Computed values

r2SCAN meta-GGA gives huntite-type HoAl3B4O12 an effective e33 along the optimum direction of 0.94 C m⁻², a max. longitudinal piezo coefficient d of 5.5 pC/N, a maximum shear piezoelectric charge constant of 12.4 pC/N, a magnitude of the hydrostatic piezoelectric strain constant of 0.0 pC/N, a highest longitudinal piezoelectric coefficient g of 55.7 mV m/N and a maximum thickness-mode electromechanical coupling coefficient k_t² of 2.4 %.
r²SCAN+rVV10 with HSE06 band edges predicts that As on S's site in Cs2Ba3Cu2Sb2S10 [C2/m] (site 8j at 0.06 0.14 0.74) (remark: further charges may be stable) has a ZPL position for hole capture by a center of charge -1 of 1.29 eV, a relaxation energy for hole capture in charge state -1 of 0.40 eV, an average phonon energy ⟨ħω⟩ for hole trapping at a defect of charge -1 of 22 meV, a lower bound on the Huang–Rhys factor S for hole capture in charge state -1 of 18.0, a ΔEb (classical, nonradiative hole capture, q = -1) of 0.49 eV and a vertical emission energy for radiative hole capture by the -1 state of 0.89 eV.
r2SCAN meta-GGA gives hexagonal Hf-Mn-Ru compound Hf2Mn3Ru [P63/mmc, #194] a formation energy per atom of -0.31 eV/atom.
r²SCAN+U+rVV10 predicts that rhombohedral Co3TeO8 [R-3m, #166] has a small-sphere absorption in water over the 400–700 nm range of 1.8 μm²/μm³ and a small-sphere absorption in water over the 700–1350 nm range of 1.9 μm²/μm³.
HSE06 hybrid DFT predicts that hexagonal niobium tungsten titanium carbide (NbW4TiC6) [P-6m2, #187] (remark: doubtful: it includes the strain energy of another functional's geometry) has a formation energy per atom of -0.21 eV/atom.
r²SCAN+rVV10 predicts that orthorhombic TiCs2TeS2 [Cmcm, #63] has a 5p orbital population per Cs atom (occupied states) of 6.0, a centroid of the occupied Cs 5p PDOS (E_VBM = 0) of -8.13 eV, a 3d orbital population per Ti atom (occupied states) of 2.6, a centroid of the occupied Ti 3d PDOS (E_VBM = 0) of -2.18 eV, a 5s orbital population per Te atom (occupied states) of 1.8 and a centroid of the occupied Te 5s PDOS (E_VBM = 0) of -9.71 eV.
r²SCAN+rVV10 with HSE06 band edges predicts that substitutional nitrogen on the oxygen site in β-PbO has a no-phonon line energy for electron trapping by the defect in charge state 0 of 1.83 eV, a lattice relaxation energy for electron capture by the 0 charge state of 0.43 eV, an average phonon energy ⟨ħω⟩ for electron trapping at a defect of charge 0 of 35 meV and a vertical emission energy for radiative electron capture by the 0 state of 1.40 eV.
r²SCAN+rVV10 gives cubic calcium fluoride (110) on cubic cadmium telluride (110) an interfacial work of separation of 0.257 J/m^2, a shortest distance across the interface of 2.26 Å and a dipole-induced potential shift at the interface of -1.23 eV.
AM05 gives MnFeAl3 [Cmcm] a total magnetic moment per atom of 0.33 μB/atom.
a learned potential, harmonic, on a structure that the potential relaxed and DFT didn't gives tetragonal TcMo4SiB2 [I4/mcm, #140] a minimum optical mode frequency at Γ from a machine-learning force field (MLFF, imaginary modes negative) of 75 cm⁻¹, a maximum phonon frequency at Γ from a machine-learned interatomic potential (no NAC) of 564 cm⁻¹, a MLIP-predicted frequency of the softest cell-doubling mode (negative for an unstable mode) of 93 cm⁻¹, a MLIP minimum phonon frequency ω_min (negative if imaginary, otherwise 0) of 0 cm⁻¹, a maximum phonon frequency (machine-learning potential) of 564 cm⁻¹ and a first moment of the normalised phonon DOS from a machine-learned potential of 288 cm⁻¹.
r2SCAN meta-GGA predicts that tetragonal Ca-Ag-Sn compound Ca3AgSn12 [P4/mmm, #123] has a theoretical fundamental gap including spin–orbit effects of 0.00 eV.
r²SCAN+rVV10 gives monoclinic C12H14N6O [Cc, #9] a B0 of 12 GPa.
r²SCAN+rVV10 gives monoclinic barium tin antimonide (Ba3Sn2Sb4) [C2/m, #12] a nearest-neighbour spacing d(Sb–Sb) of 2.92 Å, a minimum Sn–Sb interatomic distance of 2.92 Å and a minimum Ba–Sb interatomic distance of 3.54 Å.
r²SCAN with HSE06 band edges predicts that substitutional nitrogen on the sulfur site in orthorhombic SnCdCu2Se2S2 [Fmm2, #42] (under the most favorable growth conditions for the defect) has an energy of defect formation with the Fermi level at the gap centre of 2.95 eV.
r²SCAN+rVV10 gives rhombohedral InRb7Ge8Te12 [R3, #146] a formation energy per atom of -0.49 eV/atom.
HSE06 hybrid DFT gives monoclinic potassium bismuth cadmium oxide (K3BiCd2O6) [C2/m, #12] a theoretical VBM–CBM gap of 2.54 eV.
r2SCAN meta-GGA predicts that CuAlSiO4 [R3c] (remark: without LO-TO splitting) has a highest optical phonon frequency at Γ of 1117 cm⁻¹.
HSE06+SOC predicts that the Zn0.6875Cd0.3125S–GaAs0.9375P0.0625 heterointerface, (110) orientation, at the in-plane lattice constant of MgS has an Ev(Zn0.6875Cd0.3125S) - Ev(GaAs0.9375P0.0625) of -1.450 eV, a theoretical energy gap of Zn0.6875Cd0.3125S of 2.581 eV and a theoretical energy gap of GaAs0.9375P0.0625 of 1.359 eV.
r2SCAN meta-GGA gives monoclinic calcium tin germanide (Ca8Sn2Ge) [C2/m, #12] a 4p orbital population per Ge atom (occupied states) of 4.3 and a band center ε_4p − EF of occupied Ge states of -1.86 eV.
r²SCAN+rVV10 gives C8H16N2O6Zn [P21/c] a theoretical VBM–CBM gap of 4.67 eV.
r²SCAN+U predicts that tetragonal silver nickel rhodium fluoride (AgNiRhF6) [P42nm, #102] has a valence-band separation Ev1 − Ev2 within the VBM spin channel of 0.00 eV.
r2SCAN meta-GGA gives cubic scandium indium carbide (Sc6In2C) [Fm-3m, #225] a small-sphere absorption in water over the 400–700 nm range of 17 μm²/μm³ and a small-sphere absorption in water over the 700–1350 nm range of 4.8 μm²/μm³.
r2SCAN meta-GGA predicts that Cs2AlTe3O12 [R-3m] has a plasma energy of 0.80 eV, a Fermi velocity vF (rms) of 1.03 ×10⁵ m/s, an electrical resistivity times electron MFP of 83.4 ×10⁻¹⁶ Ω m², a lowest plasma frequency ωp of 0.63 eV, a largest intraband plasma frequency of 1.07 eV and a resistivity–mean free path product along the best axis of 49.4 ×10⁻¹⁶ Ω m².
r2SCAN meta-GGA gives hexagonal Fe-Al compound Fe2Al5 [P63/mmc, #194] a mean net atomic charge of Fe from Bader analysis of -3.22 e and a mean net atomic charge of Al from Bader analysis of 1.29 e.